DFT results

DFT (r2SCAN) gives Na₂Cu₃Ge₄O₁₂ in P1̄, #2 a net moment of 0.05 μB/atom. HSEsol predicts that Ag₄Mg₇Ga₄SnSe₁₆ in P1, #1 has a net moment of 0.00 μB/atom. r²SCAN+rVV10 gives Rb₇O₂Br₃ in I4/mmm, #139 a net moment of 0.00 μB/atom. r²SCAN+rVV10 gives Hf₁₀Ta₂Be₄HgSi₈Te₄ in Cmmm, #65 a net moment of 0.00 μB/atom.